crystal; space group; method; result
magnesium selenate; Pnma, orthorhombic; DFT-r2SCAN; "rms displacement of Mg along the a axis at 298 K 0.095 angstrom; r.m.s. amplitude of vibration of magnesium parallel to the b axis at 298 K 0.091 angstrom; root mean square atomic displacement (Mg, ∥ c, 298 K) 0.101 angstrom; rms displacement of Se along the a axis at 298 K 0.067 angstrom; r.m.s. amplitude of vibration of selenium parallel to the b axis at 298 K 0.077 angstrom; root mean square atomic displacement (Se, ∥ c, 298 K) 0.071 angstrom"
BaAgTeF; P4/nmm; r2SCAN+rVV10; "root mean square atomic displacement (F, ∥ c, 298 K) 0.125 angstrom; root-mean-square displacement of fluorine perpendicular to the c axis at 298 K 0.117 angstrom"
copper silver selenide; Cmcm, orthorhombic; DFT-r2SCAN; "rms displacement of Se along the a axis at 298 K 0.142 angstrom; r.m.s. amplitude of vibration of selenium parallel to the b axis at 298 K 0.132 angstrom; root mean square atomic displacement (Se, ∥ c, 298 K) 0.142 angstrom"
K₄BeAs₂; R3̄m, rhombohedral; r2SCAN+rVV10; "root mean square atomic displacement (K, ∥ c, 298 K) 0.201 angstrom; root-mean-square displacement of potassium perpendicular to the c axis at 298 K 0.167 angstrom; root mean square atomic displacement (Be, ∥ c, 298 K) 0.144 angstrom; root-mean-square displacement of beryllium perpendicular to the c axis at 298 K 0.136 angstrom; root mean square atomic displacement (As, ∥ c, 298 K) 0.138 angstrom; root-mean-square displacement of arsenic perpendicular to the c axis at 298 K 0.160 angstrom"
SrGa₂Te₂Se₂; Cccm, orthorhombic; r2SCAN+rVV10; "rms displacement of Te along the a axis at 298 K 0.106 angstrom; r.m.s. amplitude of vibration of tellurium parallel to the b axis at 298 K 0.130 angstrom; root mean square atomic displacement (Te, ∥ c, 298 K) 0.102 angstrom; rms displacement of Se along the a axis at 298 K 0.110 angstrom; r.m.s. amplitude of vibration of selenium parallel to the b axis at 298 K 0.107 angstrom; root mean square atomic displacement (Se, ∥ c, 298 K) 0.122 angstrom"
CaZnGe2O6; C2/c; DFT-r2SCAN; "rms displacement of Ge along the a axis at 298 K 0.075 angstrom; r.m.s. amplitude of vibration of germanium parallel to the b axis at 298 K 0.080 angstrom; root mean square atomic displacement (Ge, ∥ c, 298 K) 0.069 angstrom; rms displacement of O along the a axis at 298 K 0.096 angstrom; r.m.s. amplitude of vibration of oxygen parallel to the b axis at 298 K 0.104 angstrom; root mean square atomic displacement (O, ∥ c, 298 K) 0.089 angstrom"
Bi₂WO₄(TeO₃)₂; C2/c, monoclinic; r2SCAN+rVV10; "rms displacement of Te along the a axis at 298 K 0.078 angstrom; r.m.s. amplitude of vibration of tellurium parallel to the b axis at 298 K 0.082 angstrom; root mean square atomic displacement (Te, ∥ c, 298 K) 0.078 angstrom; rms displacement of O along the a axis at 298 K 0.108 angstrom; r.m.s. amplitude of vibration of oxygen parallel to the b axis at 298 K 0.102 angstrom; root mean square atomic displacement (O, ∥ c, 298 K) 0.104 angstrom"
Ba₃YScS₆; R3̄c, rhombohedral; r2SCAN+rVV10; "root mean square atomic displacement (S, ∥ c, 298 K) 0.088 angstrom; root-mean-square displacement of sulfur perpendicular to the c axis at 298 K 0.098 angstrom"
InPO₄·H₂O; P1̄, triclinic; DFT-r2SCAN; "rms displacement of In along the a axis at 298 K 0.074 angstrom; r.m.s. amplitude of vibration of indium parallel to the b axis at 298 K 0.077 angstrom; root mean square atomic displacement (In, ∥ c, 298 K) 0.074 angstrom; rms displacement of H along the a axis at 298 K 0.141 angstrom; r.m.s. amplitude of vibration of hydrogen parallel to the b axis at 298 K 0.139 angstrom; root mean square atomic displacement (H, ∥ c, 298 K) 0.217 angstrom"
NiZr2S4; Cm; DFT-r2SCAN; "rms displacement of S along the a axis at 298 K 0.079 angstrom; r.m.s. amplitude of vibration of sulfur parallel to the b axis at 298 K 0.078 angstrom; root mean square atomic displacement (S, ∥ c, 298 K) 0.079 angstrom"
Rb₆O₂Se; P31m, trigonal; r2SCAN+rVV10; "root mean square atomic displacement (Rb, ∥ c, 298 K) 0.187 angstrom; root-mean-square displacement of rubidium perpendicular to the c axis at 298 K 0.166 angstrom; root mean square atomic displacement (O, ∥ c, 298 K) 0.219 angstrom; root-mean-square displacement of oxygen perpendicular to the c axis at 298 K 0.149 angstrom; root mean square atomic displacement (Se, ∥ c, 298 K) 0.150 angstrom; root-mean-square displacement of selenium perpendicular to the c axis at 298 K 0.160 angstrom"
BaZnBe₂(BO₃)₂F₂; P3̄, trigonal; DFT-r2SCAN; "root mean square atomic displacement (B, ∥ c, 298 K) 0.085 angstrom; root-mean-square displacement of boron perpendicular to the c axis at 298 K 0.062 angstrom; root mean square atomic displacement (O, ∥ c, 298 K) 0.105 angstrom; root-mean-square displacement of oxygen perpendicular to the c axis at 298 K 0.064 angstrom; root mean square atomic displacement (F, ∥ c, 298 K) 0.089 angstrom; root-mean-square displacement of fluorine perpendicular to the c axis at 298 K 0.094 angstrom"
ZnMnCr₂F₈; C2/m, monoclinic; r2SCAN+U; "rms displacement of Zn along the a axis at 298 K 0.091 angstrom; r.m.s. amplitude of vibration of zinc parallel to the b axis at 298 K 0.103 angstrom; root mean square atomic displacement (Zn, ∥ c, 298 K) 0.087 angstrom; rms displacement of Mn along the a axis at 298 K 0.090 angstrom; r.m.s. amplitude of vibration of manganese parallel to the b axis at 298 K 0.113 angstrom; root mean square atomic displacement (Mn, ∥ c, 298 K) 0.088 angstrom"
BaZn(SeO3)2; P21/c; DFT-r2SCAN; "rms displacement of Se along the a axis at 298 K 0.109 angstrom; r.m.s. amplitude of vibration of selenium parallel to the b axis at 298 K 0.114 angstrom; root mean square atomic displacement (Se, ∥ c, 298 K) 0.108 angstrom; rms displacement of O along the a axis at 298 K 0.131 angstrom; r.m.s. amplitude of vibration of oxygen parallel to the b axis at 298 K 0.148 angstrom; root mean square atomic displacement (O, ∥ c, 298 K) 0.140 angstrom"
SnNbMoO₆; P4₂nm, tetragonal; r2SCAN+U; "root mean square atomic displacement (Sn, ∥ c, 298 K) 0.052 angstrom; root-mean-square displacement of tin perpendicular to the c axis at 298 K 0.061 angstrom; root mean square atomic displacement (Nb, ∥ c, 298 K) 0.053 angstrom; root-mean-square displacement of niobium perpendicular to the c axis at 298 K 0.062 angstrom; root mean square atomic displacement (Mo, ∥ c, 298 K) 0.051 angstrom; root-mean-square displacement of molybdenum perpendicular to the c axis at 298 K 0.056 angstrom"
Sr₃Ta₆Si₄O₂₆; P6̄2m, hexagonal; DFT-r2SCAN; "root mean square atomic displacement (Sr, ∥ c, 298 K) 0.110 angstrom; root-mean-square displacement of strontium perpendicular to the c axis at 298 K 0.132 angstrom; root mean square atomic displacement (Ta, ∥ c, 298 K) 0.065 angstrom; root-mean-square displacement of tantalum perpendicular to the c axis at 298 K 0.065 angstrom; root mean square atomic displacement (Si, ∥ c, 298 K) 0.063 angstrom; root-mean-square displacement of silicon perpendicular to the c axis at 298 K 0.065 angstrom"
SrCaMgAsP; Cmc2₁, orthorhombic; r2SCAN+rVV10; "rms displacement of P along the a axis at 298 K 0.086 angstrom; r.m.s. amplitude of vibration of phosphorus parallel to the b axis at 298 K 0.090 angstrom; root mean square atomic displacement (P, ∥ c, 298 K) 0.086 angstrom"
triclinic strontium pyrovanadate; -; DFT-r2SCAN; "rms displacement of O along the a axis at 298 K 0.116 angstrom; r.m.s. amplitude of vibration of oxygen parallel to the b axis at 298 K 0.116 angstrom; root mean square atomic displacement (O, ∥ c, 298 K) 0.112 angstrom"
Ti₄GaC₃ MAX phase; -; DFT-r2SCAN; "root mean square atomic displacement (Ti, ∥ c, 298 K) 0.052 angstrom; root-mean-square displacement of titanium perpendicular to the c axis at 298 K 0.052 angstrom; root mean square atomic displacement (Ga, ∥ c, 298 K) 0.060 angstrom; root-mean-square displacement of gallium perpendicular to the c axis at 298 K 0.107 angstrom; root mean square atomic displacement (C, ∥ c, 298 K) 0.062 angstrom; root-mean-square displacement of carbon perpendicular to the c axis at 298 K 0.057 angstrom"
Sr2CaBi2; P-3m1; r2SCAN+rVV10; "root mean square atomic displacement (Sr, ∥ c, 298 K) 0.141 angstrom; root-mean-square displacement of strontium perpendicular to the c axis at 298 K 0.126 angstrom; root mean square atomic displacement (Ca, ∥ c, 298 K) 0.143 angstrom; root-mean-square displacement of calcium perpendicular to the c axis at 298 K 0.148 angstrom; root mean square atomic displacement (Bi, ∥ c, 298 K) 0.122 angstrom; root-mean-square displacement of bismuth perpendicular to the c axis at 298 K 0.120 angstrom"
BaMn₂Bi₂; I4/mmm, tetragonal; r2SCAN+rVV10; "root mean square atomic displacement (Ba, ∥ c, 298 K) 0.159 angstrom; root-mean-square displacement of barium perpendicular to the c axis at 298 K 0.121 angstrom; root mean square atomic displacement (Mn, ∥ c, 298 K) 0.127 angstrom; root-mean-square displacement of manganese perpendicular to the c axis at 298 K 0.119 angstrom; root mean square atomic displacement (Bi, ∥ c, 298 K) 0.112 angstrom; root-mean-square displacement of bismuth perpendicular to the c axis at 298 K 0.115 angstrom"
Rb6MgS4; P63mc; r2SCAN+rVV10; "root mean square atomic displacement (Rb, ∥ c, 298 K) 0.164 angstrom; root-mean-square displacement of rubidium perpendicular to the c axis at 298 K 0.152 angstrom; root mean square atomic displacement (Mg, ∥ c, 298 K) 0.126 angstrom; root-mean-square displacement of magnesium perpendicular to the c axis at 298 K 0.116 angstrom; root mean square atomic displacement (S, ∥ c, 298 K) 0.139 angstrom; root-mean-square displacement of sulfur perpendicular to the c axis at 298 K 0.131 angstrom"
Mg2BN2Br; C2/c; DFT-r2SCAN; "rms displacement of Mg along the a axis at 298 K 0.116 angstrom; r.m.s. amplitude of vibration of magnesium parallel to the b axis at 298 K 0.096 angstrom; root mean square atomic displacement (Mg, ∥ c, 298 K) 0.098 angstrom; rms displacement of B along the a axis at 298 K 0.081 angstrom; r.m.s. amplitude of vibration of boron parallel to the b axis at 298 K 0.089 angstrom; root mean square atomic displacement (B, ∥ c, 298 K) 0.094 angstrom"
YSc₃(BO₃)₄; P1̄, triclinic; DFT-r2SCAN; "rms displacement of B along the a axis at 298 K 0.067 angstrom; r.m.s. amplitude of vibration of boron parallel to the b axis at 298 K 0.075 angstrom; root mean square atomic displacement (B, ∥ c, 298 K) 0.072 angstrom; rms displacement of O along the a axis at 298 K 0.074 angstrom; r.m.s. amplitude of vibration of oxygen parallel to the b axis at 298 K 0.088 angstrom; root mean square atomic displacement (O, ∥ c, 298 K) 0.083 angstrom"
tritin tetroxide; P2₁/c, monoclinic; r2SCAN+rVV10; "rms displacement of Sn along the a axis at 298 K 0.087 angstrom; r.m.s. amplitude of vibration of tin parallel to the b axis at 298 K 0.080 angstrom; root mean square atomic displacement (Sn, ∥ c, 298 K) 0.083 angstrom; rms displacement of O along the a axis at 298 K 0.100 angstrom; r.m.s. amplitude of vibration of oxygen parallel to the b axis at 298 K 0.097 angstrom; root mean square atomic displacement (O, ∥ c, 298 K) 0.090 angstrom"
PrCrTeO₆; P3̄1c, trigonal; r2SCAN+U; "root mean square atomic displacement (O, ∥ c, 298 K) 0.086 angstrom; root-mean-square displacement of oxygen perpendicular to the c axis at 298 K 0.081 angstrom"